Simulation summary

## K2Ta3Se9 [Cm, #8]
r²SCAN results
volume of the unit cell (Z = 2): 858.2 Å³

## TaIrCu4 [F-43m, #216]
SevenNet-l3i5 (machine-learned potential) results
unit cell volume: 307.1 Å³
number of atoms in the cell: 24

## InGeSbTe4 [I-4m2]
PBEsol results
cell volume V (14 atoms): 421.5 Å³

## Mg2TeS [Cm, #8]
LAK results
unit cell volume: 450.0 Å³
number of formula units Z: 4